Compound	Symmetry	Functional	Unit-cell volume [Å³]	Number of atoms in the cell
NiFeO2F	P-1, no. 2	r2SCAN+rVV10	102.5	10